{"formula": "wurtzite zinc oxide", "sg": "P63mc", "case": "pair made of interstitial H and Ga at the Zn position (H_i–Ga_Zn)", "xc": "r²SCAN", "remark": "at or just beyond a band edge in HSE06", "E(+2/0) - E_VBM [eV]": 1.62}
{"formula": "Ruddlesden–Popper Ba3O7Zr2", "case": "Al at the Zr position (Al_Zr)", "xc": "r2SCAN with HSE06 band edges", "remark": "further charges may be stable", "E(0/−1) - E_VBM [eV]": 1.16, "E_CBM - E(0/−1) [eV]": 3.52}
{"formula": "Ba3O9Te2", "sg": "P63/mmc", "case": "interstitial H (H_i)", "xc": "HSE06", "E(+1/−1) - E_VBM [eV]": 3.21, "E_CBM - E(+1/−1) [eV]": 1.29}
{"formula": "Sc6MoO12", "sg": "R-3", "case": "Sc vacancy", "xc": "r2SCAN with HSE06 band edges", "E(+3/+2) - E_VBM [eV]": 0.79, "E_CBM - E(+3/+2) [eV]": 3.01, "E(+2/+1) - E_VBM [eV]": 1.37, "E_CBM - E(+2/+1) [eV]": 2.43, "E(+1/0) - E_VBM [eV]": 1.48, "E_CBM - E(+1/0) [eV]": 2.32}
{"formula": "Au2O7Se2", "sg": "Pba2", "case": "interstitial Li (Li_i)", "xc": "HSE06", "remark": "further charges may be stable", "E(+1/0) - E_VBM [eV]": 2.40, "E_CBM - E(+1/0) [eV]": 0.59}
{"formula": "ilmenite-type magnesium metagermanate", "sg": "R-3", "case": "Ge vacancy (V_Ge)", "xc": "r2SCAN with HSE06 band edges", "E(−3/−4) - E_VBM [eV]": 4.54, "E_CBM - E(−3/−4) [eV]": 1.40}
{"formula": "Mg2InSbN4", "sg": "Pmn21", "case": "In vacancy", "xc": "HSE06", "E(+3/+2) - E_VBM [eV]": 0.25, "E_CBM - E(+3/+2) [eV]": 2.00, "E(+2/+1) - E_VBM [eV]": 0.63, "E_CBM - E(+2/+1) [eV]": 1.61}
{"formula": "GeLiSe2", "sg": "P-1", "case": "interstitial H (H_i)", "xc": "DD-RSH-CAM", "E(+1/−1) - E_VBM [eV]": 1.89, "E_CBM - E(+1/−1) [eV]": 0.71}